{"formula": "ScTi2VN2", "sg": "Amm2", "xc": "r2SCAN", "unit cell volume (Z = 2) [Å³]": 150.1}